Q: What does HSE06 give for monoclinic CrBa$_{3}$O$_{6}$ [C2/m]?
A: The enthalpy of formation is -2.12 eV per atom.

Task: estimate the r2SCAN+rVV10 result for the (10-14) surface of Th2CN [R-3m].
Answer: surface formation energy 1.21 J m⁻²

Task: estimate the r2SCAN+rVV10 with dielectric-dependent hybrid r2SCAN band edges result for P$\bar{4}$m2 Si$_{3}$Ge(112) [diamond structure (110)] with an I$\bar{4}$2d CuGaSe$_{2}$(110) overlayer (remark: not checked against measurements).
Answer: valence band offset ΔE$_{v}$ (positive if lower in Si$_{3}$Ge) -0.51 eV and conduction band offset ΔE$_{c}$ (positive if lower in Si$_{3}$Ge) 0.01 eV

Task: estimate the r2SCAN result for monoclinic AuAgPt [C2/m].
Answer: elastic stiffness constant C$_{44}$ 49.0 GPa, elastic stiffness constant C$_{55}$ 36.6 GPa, elastic stiffness constant C$_{66}$ 64.3 GPa, elastic stiffness constant C$_{15}$ 26.1 GPa, elastic stiffness constant C$_{25}$ -12.9 GPa and elastic stiffness constant C$_{35}$ -7.1 GPa

Task: estimate the r2SCAN result for monoclinic Y$_{15}$LaO$_{24}$ [C2].
Answer: elastic stiffness constant C$_{46}$ -0.6 GPa

Q: What does r2SCAN+rVV10 give for tetragonal SrTe$_{3}$ [P$\bar{4}$2$_{1}$m]?
A: The E above hull is 72 meV/atom, the cohesive energy E$_{c}$ is 3.31 eV per atom, the mass density is 5.96 g/cc and the SOC-corrected formation energy is -0.943 eV per atom.

Q: What does HSE06 give for tetragonal Ca$_{4}$AsPO [I4mm] (remark: doubtful: it includes the strain energy of another functional's geometry)?
A: The enthalpy of formation is -1.80 eV per atom.

Task: estimate the r2SCAN+rVV10 result for Ag2SbBr6 [Pnnm].
Answer: real part of the dielectric function at 633 nm 5.0 and ε″(633 nm) 1.1